Calculated properties

Compound & Space group & System & Theory & Remark & Result \\
\hline
strontium mercury silicide (SrHgSi) & P6$_3$/mmc, hexagonal & - & DFT (r2SCAN) & - & lowest zone-center optical phonon frequency (negative if imaginary) 50.98 cm^-1 \\
BaBeO$_4$Si & Cm, monoclinic & - & DFT (r2SCAN) & - & E$_{hull}$ 8 meV/atom; E$_{coh}$ 6.31 eV/atom; density 4.14 g cm⁻³ \\
cubic Laves phase Co$_2$Y & - & - & DFT (r2SCAN) & - & average Bader volume per Y atom 14.5 Å3; average Bader volume per Co atom 15.8 Å3 \\
ScAu$_8$Ga$_2$ intermetallic & P$\bar{1}$, triclinic & - & DFT (r2SCAN) & - & ρλ along the worst axis 26.3 ×10⁻¹⁶ Ω m² \\
Y$_4$Ni$_2$In$_5$ intermetallic & P2/m, monoclinic & - & DFT (r2SCAN) & - & Ni-site V$_{zz}$ 6.21 ×10²¹ V/m²; asymmetry parameter of the electric field gradient at Ni 0.28; Ni quadrupolar coupling constant C$_Q$ (absolute value) 24.3 MHz; highest Ni NQR frequency 12.3 MHz \\
Rh2SiSb & Pmn21 & - & DFT (r2SCAN) & - & average Bader volume per Rh atom 17.1 Å3; average Bader volume per Si atom 12.6 Å3; average Bader volume per Sb atom 18.1 Å3 \\
GeNaS$_7$Sm$_3$ & P6$_3$, hexagonal & - & DFT (r2SCAN) & - & phonon free energy F$_{ph}$(50 K) 37 meV/atom; phonon free energy F$_{ph}$(100 K) 34 meV/atom; phonon free energy F$_{ph}$(200 K) 18 meV/atom; phonon free energy F$_{ph}$(298 K) -9 meV/atom; phonon free energy F$_{ph}$(600 K) -131 meV/atom; phonon free energy F$_{ph}$(1000 K) -353 meV/atom \\
La2CoHfO6 & P21/c & - & r²SCAN+U & - & electron band mass 34.00 m0 \\
cubic Fe(100) on top of B1 NaI(100) & - & - & r²SCAN+rVV10 & this method failed a lab check: work of separation & ideal work of separation 0.45 J/m² \\
MgPt6In & P4/mmm & - & DFT (r2SCAN) & - & average Bader volume per Mg atom 4.9 Å3; average Bader volume per Pt atom 18.0 Å3; average Bader volume per In atom 12.7 Å3 \\
erbium hafnium sulfide (Er$_2$HfS$_5$) & Pnma, orthorhombic & praseodymium on the erbium site (PrEr), under the most favorable growth conditions for the defect & r²SCAN with HSE06 band edges & - & formation energy (charge +2, Fermi level at VBM) 0.97 eV; formation energy (charge 0, Fermi level at VBM) 0.04 eV \\
potassium oxide (K$_2$O) & P4$_2$/mnm, tetragonal & - & PBEsol+D3(BJ) & without LO-TO splitting & ω$_{max}$(Γ) 292 cm^-1 \\
a-InGaZnO$_4$ & - & gold interstitial (Au$_{\mathrm{i}}$), mean across sites & hybrid DFT (HSE06) & this method missed its lab check; a learned potential made the glass & vertical (Franck–Condon) +2 → +1 transition level above the VBM 2.40 eV; vertical trap depth below the conduction band edge for q = +2 → +1 0.32 eV; vertical (Franck–Condon) 0 → +1 transition level above the VBM 1.65 eV; vertical trap depth below the conduction band edge for q = 0 → +1 1.06 eV; vertical (Franck–Condon) -1 → 0 transition level above the VBM 1.39 eV; vertical trap depth below the conduction band edge for q = -1 → 0 1.30 eV \\
zinc lead selenide (ZnPb$_2$Se$_3$) & P$\bar{3}$m1, trigonal & - & DFT (PBEsol) & - & electronic DOS in a window of about ±0.2 eV centered on the Fermi energy 0.027 states/eV per atom; Voigt–Reuss–Hill shear modulus 15.63 GPa; VRH Young's modulus 43.18 GPa; elastic stiffness coefficient c$_{11}$ 73.60 GPa; elastic stiffness coefficient c$_{12}$ 55.72 GPa; elastic stiffness coefficient c$_{13}$ 49.39 GPa \\
BLiO$_8$S$_2$ & Pc, monoclinic & - & r²SCAN + SOC & - & hole-band spin splitting 4 meV; SOC-induced conduction-band spin splitting 0.00 meV \\
VWPd$_6$ intermetallic & P$\bar{6}$m2, hexagonal & - & DFT (r2SCAN) & - & shear elastic modulus 81.1 GPa; Young's modulus of elasticity 216 GPa; Poisson coefficient 0.33; density 12.3 g cm⁻³; hydrostatic bulk modulus 210 GPa; universal anisotropic index 0.41 \\
PdPtNi$_2$ intermetallic & P4/mmm, tetragonal & - & SevenNet-0 (machine-learned potential) & - & lowest zone-center optical phonon frequency (negative if imaginary) 103.8 cm^-1 \\
TlFeMo2O8 & Pnma & - & r²SCAN+U & - & Tl-site V$_{zz}$ -5.59 ×10²¹ V/m²; asymmetry parameter of the electric field gradient at Tl 0.12; Fe-site V$_{zz}$ -1.13 ×10²¹ V/m²; asymmetry parameter of the electric field gradient at Fe 0.63 \\
F$_3$K$_2$O$_2$V & Pnma, orthorhombic & - & hybrid DFT (HSE06) & - & theoretical minimum vertical gap between the valence and conduction bands 4.80 eV; theoretical band gap with SOC 4.80 eV \\
La3CuSnSe7 & P63 & zirconium-on-lanthanum substitution, growth conditions giving the lowest defect formation energy & r²SCAN+rVV10 with HSE06 band edges & - & defect formation enthalpy with the Fermi energy at midgap 1.25 eV \\
CdO$_6$Rb$_2$Se$_2$ & R$\bar{3}$m, rhombohedral & - & DFT (r2SCAN) & - & energy separation between the two highest valence bands 0.13 eV \\
Ca2LaRuO6 & Pc, no. 7 & - & DFT (r2SCAN) & - & oxygen 2p occupation number per atom 5.0; occupied O 2p band center relative to the valence band maximum -2.41 eV \\
lanthanum yttrium gallium oxide (LaYGa$_2$O$_6$) & Pmc2$_1$, orthorhombic & temperature: 600 K & DFT (r2SCAN) & - & cutoff frequency for 50% of the phonon heat transport in 100 nm grains 72 cm^-1; cutoff frequency for 90% of the phonon heat transport in 100 nm grains 298 cm^-1 \\
Ca5Ga3 & Fmmm & neutral Ca-on-Ga antisite (site 2 of 3), 32-atom cell & hybrid DFT (HSE06) & doubtful: the average over energy may be far from the value at the Fermi level itself, and can even change the other way & electronic DOS in a window of about ±0.4 eV centered on the Fermi energy 0.569 states/eV per atom \\